{"formula": "PtY₂Zn", "sg": "Fm3̄m, no. 225", "xc": "DFT (r2SCAN)", "Y-4d N(E_F) per eV per Y atom": 0.50, "Pt-5d N(E_F) per eV per Pt atom": 0.18, "Zn-3d N(E_F) per eV per Zn atom": 0.008}
{"formula": "Ir₅Mo₄Nb", "sg": "P4/mmm, no. 123", "xc": "DFT (r2SCAN)", "4d orbital population per Nb atom (occupied states)": 4.2, "E_F-referenced center of mass of the occupied Nb 4d partial DOS [eV]": -2.59, "4d orbital population per Mo atom (occupied states)": 5.2, "E_F-referenced center of mass of the occupied Mo 4d partial DOS [eV]": -3.01, "5d orbital population per Ir atom (occupied states)": 7.8, "E_F-referenced center of mass of the occupied Ir 5d partial DOS [eV]": -3.46}
{"formula": "film of P4₂/mnm RuO₂(101) on P6₃/mmc MoSe₂(0001)", "xc": "r²SCAN+rVV10 with HSE06 band edges", "remark": "this method failed a lab check: a barrier's change between two metals on one substrate", "φ_Bn [eV]": 1.14, "φ_Bp [eV]": 0.26}
{"formula": "ScMg3Pt12", "sg": "P4/mmm", "xc": "DFT (r2SCAN)", "CIE L*": 83, "a*": -7, "CIELAB b* (+ yellow, − blue)": -4, "C* (CIELAB color)": 8}
{"formula": "ordered Sn₀.₅Ge₀.₅Se₀.₂₅Te₀.₇₅", "sg": "Cm, no. 8", "case": "Br replacing Te (site 3 of 3), dopant: Br, 16.7%", "xc": "AM05", "calculated energy gap between occupied and unoccupied states [eV]": 0.000}
{"formula": "Pb₂S₃Sn", "sg": "Imm2, no. 44", "case": "(100)-oriented surface, film 8.3 angstroms in thickness", "xc": "sX-LDA", "conduction band minimum below the vacuum level [eV]": 3.59}
{"formula": "CaCl₆Pb₂", "sg": "P4₂/mnm, no. 136", "xc": "r²SCAN+rVV10 shifted to the HSE06 gap", "refractive index n (λ → ∞)": 1.89, "electronic dielectric constant": 3.55, "refractive index at 589 nm": 1.94, "long-wavelength Δn": 0.048, "birefringence Δn at 589 nm": 0.049, "Abbe's number": 23}
{"formula": "FeHf₂PdSb₂", "sg": "I4̄2d, no. 122", "xc": "DFT (r2SCAN)", "shear modulus [GPa]": 71.8, "Young's modulus E [GPa]": 185, "Poisson's ratio": 0.29, "crystallographic density D_x [g cm⁻³]": 10.7, "bulk modulus B [GPa]": 145, "elastic anisotropy (universal index)": 0.01}
{"formula": "Ca₂N₂Sb₃Y₄", "sg": "I4/mmm, no. 139", "xc": "r²SCAN+rVV10", "formation enthalpy [eV per atom]": -1.45}
{"formula": "CuNa₂O₂Rb", "sg": "Pnnm, no. 58", "xc": "DFT (r2SCAN)", "wavenumber of the lowest-lying optical phonon at the Brillouin zone centre (negative if imaginary) [cm⁻¹]": 45.04}
{"formula": "HfIn₅Sc₆", "sg": "Immm, no. 71", "xc": "DFT (r2SCAN)", "Sc-3d N(E_F) per eV per Sc atom": 0.88, "Hf-5d N(E_F) per eV per Hf atom": 1.45, "In-5s N(E_F) per eV per In atom": 0.013, "In-5p N(E_F) per eV per In atom": 0.20}
{"formula": "Ba₂Mg₆Si₂Sn", "sg": "Cm, no. 8", "xc": "SevenNet-l3i5 (machine-learned potential)", "remark": "without LO-TO splitting", "maximum zone-center phonon frequency (no LO-TO splitting) [cm⁻¹]": 250}